Simulation summary

Compound  Symmetry  System  Functional  Remark  Result
Pd3GeBi2  Cmc21, no. 36  -  DFT-r2SCAN  -  real part ε_1 of the complex permittivity for 633 nm light -7.2; imaginary part of the dielectric function at 633 nm 24
Zn2EuSb2  P-3m1, no. 164  -  r²SCAN+rVV10  -  volume-normalised absorption cross-section of a small spherical particle in water over 400–700 nm 6.9 μm²/μm³; volume-normalised absorption cross-section of a small spherical particle in water over 700–1350 nm 2.2 μm²/μm³
PdSO4  C2/c, no. 15  vacancy on the palladium sublattice, optimal growth conditions for forming the defect  r²SCAN with HSE06 band edges  further charges may be stable  formation energy E_f of the defect with charge -1 for a Fermi level at the top of the valence band 2.92 eV; formation energy E_f of the defect with charge -2 for a Fermi level at the top of the valence band 5.06 eV
CrW5V4  P4/mmm, no. 123  -  DFT-r2SCAN  -  minimum tungsten–chromium bond distance d_min 2.62 Å; minimum vanadium–tungsten bond distance d_min 2.64 Å